Simulation summary

## orthorhombic RbNbB₂O₆ (Pmn2₁)
r2SCAN results
bulk modulus B: 49 GPa

## tetragonal NdNiO₂ (P4/mmm)
r²SCAN+U results
bulk modulus B: 165 GPa